DFT results

At the r²SCAN level, cubic MnHfF6 [Fm-3m, no. 225] shows a total magnetic moment per formula unit of 0.00 μB.
At the r2SCAN+rVV10 level, hexagonal Ge2Sb2Te5 shows a total magnetic moment per formula unit of 0.00 μB.
According to r²SCAN, NiCu47Sn16 [Cm] has a total magnetic moment of 0.00 μB per formula unit.
At the r²SCAN level, orthorhombic La2NiFeSi4 [Amm2, no. 38] (remark: other calculations of this phase find no net moment) shows a total spin moment per formula unit of 1.99 μB.
According to revPBE+D3, cubic TiFe [Pm-3m, no. 221] has a magnetic moment of 0.00 μB/formula unit.
According to r2SCAN+rVV10, monoclinic NICl [C2/m, no. 12] has a total magnetic moment of 0.00 μB/formula unit.
At the PBEsol level, Ti2ZnGe3 [Amm2] shows a magnetic moment of 0.00 μB/formula unit.
According to r²SCAN, hexagonal MgZr12Al3 [P-6m2, no. 187] has a total magnetic moment per formula unit of 0.00 μB.
According to r2SCAN+U, orthorhombic Mg14FeVO16 [Pmmm, no. 47] has a total magnetic moment of 0.00 μB/formula unit.
At the rMS-RPBEl level, MnCo2Pd [P3m1] (remark: another spin order may be lower) shows a total magnetic moment per formula unit of 7.47 μB.
At the r2SCAN+U level, tetragonal LiNi2FeO4 [I4/mmm, no. 139] shows a total spin moment per formula unit of 0.00 μB.
According to r²SCAN, orthorhombic SrAg2Tl [Pmma, no. 51] has a magnetic moment of 0.00 μB/formula unit.